At the HSE level, TiCa2O4 in Pbam shows a cell volume of 169.0 Å³ and a number of formula units Z of 2.
According to PBE+U, CrBa3O5 in I4/mcm has a volume of the conventional unit cell of 639.4 Å³ and a number of formula units Z of 4.
According to HSE, Sr2BaS3 in Immm has a volume of the unit cell of 351.8 Å³ and a number of formula units Z of 2.
At the r²SCAN level, CsCl-type CuSc shows a unit cell volume of 33.90 Å³, a number of atoms in the cell of 2 and a volume per atom of 16.95 Å³.
According to PET-OMat-S (machine-learned potential), NiZnLa2O6 in R-3 has a unit cell volume (hexagonal axes) of 356.5 Å³, a number of formula units Z of 3 and a volume per atom of 11.88 Å³.
At the r2SCAN+U level, ordered Sr2FeW0.2Mo0.8O6 in P-1 shows a cell volume V (50 atoms) of 619.5 Å³.
At the r²SCAN level, Sr2Co5B4 in Fmmm shows a conventional cell volume of 526.2 Å³ and a number of atoms in the cell of 44.
According to PET-MAD-S 1.6+D3(BJ) (machine-learned potential), InCdScO4 in R3m has a cell volume V (hexagonal axes) of 285.0 Å³ and a number of atoms in the cell of 21.
According to GGA-PBEsol, monoclinic Ga2Se3 has a cell volume V of 489.3 Å³, a number of atoms in the cell of 20 and a volume per atom of 24.47 Å³.
At the HSE level, SnMgPb2Se4 in P2/m shows a unit-cell volume (Z = 1) of 213.0 Å³.
At the r²SCAN level, PdIrSi in F-43m shows a unit cell volume of 178.2 Å³ and a number of formula units Z of 4.
At the rVV10 level, C7H7IO4 in P-1 shows a unit cell volume of 427.7 Å³, a number of formula units Z of 2 and a volume per atom of 11.26 Å³.
According to Stillinger-Weber (force field), CdHgSe2 in P3m1 has a volume of the unit cell of 111.6 Å³ and a number of formula units Z of 1.
At the r²SCAN level, ZnAu2Sc in Fm-3m shows a cell volume V of 278.0 Å³ and a number of formula units Z of 4.
According to PET-OMAD-S (machine-learned potential), GaInAs2 in Cmmm has a volume of the unit cell of 430.2 Å³ and a number of formula units Z of 4.
At the HISS+SOC level, Ba8P4SO in C2/m shows a unit cell volume of 968.4 Å³ and a number of atoms in the cell of 28.
At the PBE+D3(BJ) level, InTe in P63/mmc shows a volume of the conventional unit cell of 282.0 Å³ and a number of formula units Z of 4.
At the PET-MAD-S 1.6 (machine-learned potential) level, vacancy-ordered double perovskite HfCs2Cl6 shows a unit cell volume of 1144 Å³ and a number of atoms in the cell of 36.
At the MACE-MPA-0 (machine-learned potential) level, LaHf2Cd3In6 in C2/m shows a cell volume (Z = 2) of 565.5 Å³ and a volume per atom of 23.56 Å³.
According to PBEsol+U, Ti4Si3O in Cmmm has a unit-cell volume (16 atoms) of 239.3 Å³.
According to r2SCAN+rVV10, MnSi2Bi in P4/nmm has a unit cell volume (Z = 2) of 145.0 Å³ and a volume per atom of 18.13 Å³.
According to MACE-MPA-0 (machine-learned potential), full-Heusler HfNi2Sn in Fm-3m has a unit cell volume (Z = 4) of 246.1 Å³.
At the PBE+U level, KFeS2O8 in C2/m shows a unit cell volume (Z = 2) of 349.9 Å³.
At the MS1 level, Ba2MgS2Br2 in I4/mmm shows a conventional cell volume of 417.5 Å³ and a number of atoms in the cell of 14.
According to r²SCAN, SnFeRu2 in Fm-3m has a unit cell volume of 236.5 Å³, a number of atoms in the cell of 16 and a volume per atom of 14.78 Å³.
According to HSE, B2Al2NP3 in C2 has a unit cell volume (Z = 2) of 211.5 Å³ and a volume per atom of 13.22 Å³.
At the GGA-PBEsol level, In3P2Sb in C222_1 shows a cell volume V (Z = 4) of 687.0 Å³.
At the PBEsol+D3(BJ) level, ordered Hg0.25Zn0.75Se0.5Te0.5 in P3m1 shows a unit cell volume of 213.2 Å³, a number of atoms in the cell of 8 and a volume per atom of 26.65 Å³.
According to PET-OMat-S (machine-learned potential), Pd10VTa in C2/m has a unit cell volume of 365.2 Å³, a number of atoms in the cell of 24 and a volume per atom of 15.22 Å³.
According to GGA-PBE, Al2NiRu in P4/mmm has a unit cell volume (Z = 1) of 51.74 Å³.
At the GGA-PBEsol level, Bi4Mg5Ca in P-3m1 shows a unit cell volume of 284.9 Å³ and a number of atoms in the cell of 10.
According to PET-OMat-S (machine-learned potential), CdZnHg2S4 in Cm has a volume of the conventional unit cell of 398.7 Å³ and a number of formula units Z of 2.